monoclinic C10H18N2O6Zn2 in P21/c, no. 14 | r2SCAN+rVV10 | shear modulus 13.0 GPa | Young's modulus 33.8 GPa | Poisson ratio 0.30 | density 2.17 g/cm³ | hydrostatic bulk modulus 27.4 GPa | universal anisotropy index 0.77
orthorhombic AgCu2PS4 in Pmn21, no. 31, calculated at 300 K | r2SCAN | cubic forces at classical thermal displacements percent of harmonic 22 | four phonon percent of heat carrying phonons scattering 19 | tunnelling percent of conductivity 13
monoclinic LuFe10Si2 in C2/m, no. 12 | r2SCAN | bulk modulus 136 GPa
rhombohedral Ni2(OH)3Cl in R-3m, no. 166 | r2SCAN+U | effective density of valence states at 300 K 5.8e+19 per cm³ | distance to the next valence band of its spin 0.06 eV | distance to the valence top of the other spin 1.08 eV